r2SCAN gives the 119Sn Mössbauer spectrum of Ba3Rh2Sn2 (Pbcm) a mean isomer shift δ with respect to CaSnO<sub>3</sub> or SnO<sub>2</sub> of 1.89 mm/s. r2SCAN predicts that the 119Sn Mössbauer spectrum of F<sub>6</sub>O<sub>10</sub>Sn<sub>13</sub> (No. 15) has a mean isomer shift δ with respect to CaSnO<sub>3</sub> or SnO<sub>2</sub> of 3.05 mm/s. r2SCAN+rVV10 predicts that the 119Sn Mössbauer spectrum of F<sub>6</sub>SSn<sub>4</sub> (No. 36) has a mean isomer shift δ with respect to CaSnO<sub>3</sub> or SnO<sub>2</sub> of 3.43 mm/s. r2SCAN gives the 119Sn Mössbauer spectrum of Pt2AlSn4 (R-3m) a mean isomer shift δ with respect to CaSnO<sub>3</sub> or SnO<sub>2</sub> of 2.03 mm/s. r2SCAN gives the 119Sn Mössbauer spectrum of Ir<sub>4</sub>Sc<sub>11</sub>Sn<sub>9</sub> (No. 65) a mean isomer shift δ with respect to CaSnO<sub>3</sub> or SnO<sub>2</sub> of 1.87 mm/s. r2SCAN gives the 119Sn Mössbauer spectrum of PtRh<sub>3</sub>Sn<sub>4</sub>Sr<sub>2</sub> (No. 115) a mean isomer shift δ with respect to CaSnO<sub>3</sub> or SnO<sub>2</sub> of 1.72 mm/s. r2SCAN predicts that the 119Sn Mössbauer spectrum of LaPtSn<sub>3</sub> (No. 65) has a mean isomer shift δ with respect to CaSnO<sub>3</sub> or SnO<sub>2</sub> of 1.87 mm/s. r2SCAN gives the 119Sn Mössbauer spectrum of AsSn<sub>3</sub>Ta<sub>12</sub> (No. 47) a mean isomer shift δ with respect to CaSnO<sub>3</sub> or SnO<sub>2</sub> of 1.25 mm/s.